First-principles data

Compound  Space group  Method  Result
L12 AlCu3  Pm-3m  PBE+D3  unit cell volume (Z = 1) 47.98 Å³
rhombohedral NaSn2As2  R-3m  optB86b-vdW  unit cell volume (hexagonal axes, 15 atoms) 389.2 Å³
cubic Y2ZnIn  Fm-3m  HSE  unit-cell volume 398.6 Å³; number of atoms in the cell 16; volume per atom 24.91 Å³
tetragonal NbAu6Ga  P4/mmm  GGA-PBEsol  conventional cell volume (8 atoms) 136.1 Å³
CuAu-ordered InGaP2  P-4m2  SCAN  volume of the unit cell 90.85 Å³; number of formula units Z 1; volume per atom 22.71 Å³
BeCd3Te4  I-42m  PET-OMat-S (machine-learned potential)  cell volume V 516.9 Å³; number of atoms in the cell 16
orthorhombic FeSb2  Pnnm  DFT-LDA  conventional cell volume 112.3 Å³; number of atoms in the cell 6
orthorhombic Mg3MoAs4  Pmn21  vdW-DF2  cell volume 453.5 Å³; number of atoms in the cell 16; volume per atom 28.35 Å³
trigonal Li2TiN2  P-3m1  GGA-PBEsol  unit cell volume (5 atoms) 43.26 Å³
trigonal Al2V4O9  P-3c1  HSE  volume of the unit cell (30 atoms) 286.2 Å³
orthorhombic Pb2CdSSe2  Imm2  GGA-PBEsol  unit cell volume (Z = 2) 305.0 Å³
monoclinic CoHfBr5F  P21  r2SCAN+U  cell volume V 476.8 Å³; number of formula units Z 2
4H-BaMnO3  -  r2SCAN+U+rVV10  volume of the conventional unit cell (Z = 4) 251.6 Å³
zircon-type LuVO4  -  r²SCAN  volume of the unit cell 306.0 Å³; number of atoms in the cell 24; volume per atom 12.75 Å³
hexagonal Sc2GeTe  P63/mmc  HISS  conventional cell volume 186.6 Å³; number of atoms in the cell 8; volume per atom 23.32 Å³
cubic PbIn2O4  Fd-3m  r²SCAN  volume of the conventional unit cell 858.3 Å³; number of formula units Z 8
K2CaH2Br2  P4/mmm  PBE+D3(BJ)  conventional cell volume 195.8 Å³; number of atoms in the cell 7
rhombohedral Ba2Ca(BO3)2  R-3m  r²SCAN  unit-cell volume (hexagonal axes) 456.4 Å³; number of formula units Z 3; volume per atom 13.83 Å³
orthorhombic In3PAs2  Cmc21  GGA-PBEsol  volume of the conventional unit cell (24 atoms) 653.0 Å³
trigonal Zr3S2Se4  P-3m1  r2SCAN+rVV10  cell volume 222.0 Å³; number of atoms in the cell 9
rhombohedral AgCuNiSn  R-3m  PET-OMat-S (machine-learned potential)  unit-cell volume (hexagonal axes) 368.3 Å³; number of atoms in the cell 24
monoclinic ZrTiO4  C2/m  GGA-PBEsol  cell volume (24 atoms) 317.5 Å³
tetragonal Li2Sn5  P4/mbm  GGA-PBEsol  unit-cell volume (Z = 2) 320.4 Å³
orthorhombic Y4InN5  Immm  PET-OMat-S (machine-learned potential)  unit-cell volume 288.7 Å³; number of atoms in the cell 20